At the DFT (PBEsol) level, CuTe2Y in P3m1 shows a unit cell volume (Z = 1) of 108.2 Å³. According to optB88-vdW, platinum disulphide in P-3m1 (remark: doubtful: it relaxed to a cell whose proportions differ from the given one's by over 8%) has a conventional cell volume of 57.12 Å³, a number of atoms in the cell of 3 and a volume per atom of 19.04 Å³. According to r2SCAN+rVV10, Ba2Bi2Ga3 in C2/m has a volume of the unit cell (Z = 2) of 435.3 Å³. According to PBEsol+U, ordered Sr0.25Ca0.75Mg in P4/mmm has a unit cell volume of 251.9 Å³ and a number of atoms in the cell of 8. At the r2SCAN+rVV10 level, Heusler BiPd2Y shows a cell volume of 322.6 Å³ and a number of formula units Z of 4. At the GFN1-xTB (tight binding) level, GaB5P6 in Cm shows a cell volume V of 327.3 Å³, a number of formula units Z of 2 and a volume per atom of 13.64 Å³. According to MACE-MPA-0 (machine-learned potential), tritantalum pentanitride in Cmcm has a unit cell volume (Z = 4) of 413.5 Å³. According to SevenNet-0 (machine-learned potential), O8Si3Zr in P2/m has a volume of the conventional unit cell of 110.5 Å³ and a number of atoms in the cell of 12. At the r2SCAN+rVV10 level, Cs5Bi2Sb2 in C2/m shows a conventional cell volume of 836.6 Å³, a number of atoms in the cell of 18 and a volume per atom of 46.48 Å³. According to MACE-MPA-0 (machine-learned potential), magnesium carbodiimide in R-3m has a conventional cell volume (hexagonal axes, Z = 3) of 138.2 Å³ and a volume per atom of 11.52 Å³. At the r2SCAN meta-GGA level, AsAu2Ba2Sn in P-6m2 shows a cell volume V (Z = 1) of 179.1 Å³. At the DFT (PBE) level, CoFe2Pd in P4/mmm shows a unit cell volume of 50.92 Å³ and a number of atoms in the cell of 4. According to r2SCAN meta-GGA, L12 Pd3Sc in Pm-3m has a unit-cell volume (4 atoms) of 62.80 Å³. According to DFT (PBEsol), Ni3Pt in Pmmm has a cell volume of 46.75 Å³ and a number of formula units Z of 1. According to RPBE, Ag2AlF5 in P4/mmm has a cell volume V of 126.3 Å³ and a number of atoms in the cell of 8. At the PET-OMAD-S (machine-learned potential) level, C3Si2 in Imm2 shows a cell volume V (20 atoms) of 189.7 Å³ and a volume per atom of 9.486 Å³. According to r2SCAN meta-GGA, zirconium monogermanide in Fm-3m has a cell volume V of 163.8 Å³, a number of atoms in the cell of 8 and a volume per atom of 20.47 Å³. According to r2SCAN meta-GGA, Cs5F11Pb3 in Ima2 has a conventional cell volume (76 atoms) of 1825 Å³. At the r2SCAN+rVV10 level, Sb3ScTe6 in P21/m shows a volume of the unit cell of 670.8 Å³ and a number of atoms in the cell of 20. At the r2SCAN meta-GGA level, MgSc2Zr2 in P-3m1 shows a cell volume V (Z = 1) of 120.2 Å³. According to PET-MAD-S 1.6 (machine-learned potential), MgO4Zn3 in Pmc21 has a cell volume of 188.9 Å³ and a number of formula units Z of 2. At the LAK level, HfPdAgSn in F-43m shows a volume of the conventional unit cell of 311.1 Å³, a number of atoms in the cell of 16 and a volume per atom of 19.44 Å³. According to r2SCAN meta-GGA, Al4C4Th in I4 has a cell volume of 225.5 Å³ and a number of atoms in the cell of 18. According to DFT (PBEsol), GeLa4SbTe2 in P2/m has a cell volume (Z = 1) of 258.2 Å³.